Computed values

When CuAgB$_{2}$S$_{4}$ [I$\bar{4}$] is calculated with hybrid DFT (HSE06), the theoretical smallest direct gap is 3.069 eV and the directionally averaged hole effective mass (harmonic mean) is 0.753 mₑ.
When Ba4SnGe3O12 [P1] is calculated with DFT (r2SCAN), the theoretical smallest direct gap is 3.549 eV.